Simulation summary

r²SCAN+rVV10 predicts that Ba5LaTe6 (C2/m) has an elastic stiffness C11 of 62.2 GPa, an elastic stiffness C12 of 18.7 GPa, an elastic stiffness C13 of 28.1 GPa, an elastic stiffness C22 of 62.5 GPa, an elastic stiffness C23 of 28.1 GPa and an elastic stiffness C33 of 52.6 GPa. r²SCAN+U and HSE06 gives A-site-ordered perovskite LuCu3Fe4O12 a frequency of the strongest IR mode of 504 cm-1, an infrared intensity I_IR of the strongest IR-active phonon of 11721 km/mol, a total infrared absorption intensity of 19387 km/mol and a frequency of the highest polar LO mode of 660 cm-1. r²SCAN+rVV10 predicts that the fcc Pt(111)/cubic CoSi2(111) interface has a separation work of 4.35 J/m², a shortest nearest-neighbor distance across the interface of 2.26 angstrom and a CPD of 0.567 eV. r²SCAN+rVV10 predicts that the cubic ScS(100)/orthorhombic BaB2Se6(001) interface (remark: this method failed a lab check: work of separation) has a separation work of 0.786 J/m². r2SCAN meta-GGA predicts that the (11-20) face of vanadium monosulfide (P63/mmc) has a γ_surf of 1.3 J/m². r²SCAN+rVV10 predicts that zinc tin antimonide (P-4m2) has a reflectance trough wavelength of 610 nm and a reflectivity at the dip wavelength of 39 %. r2SCAN meta-GGA predicts that ZrIrZn (Cmcm) (remark: metallic, and in good metals electrons carry most of the heat) has a B/G of 2.36, a v_l of 4.87 km s⁻¹, a shear wave velocity of 2.53 km s⁻¹, an average sound velocity of 2.84 km s⁻¹, a characteristic Debye temperature Θ of 328 K and a κ_min of 0.84 W/(m K). r²SCAN+rVV10 gives Sn2GeAs4 (P63/mmc) a V/N of 23 Å³ per atom.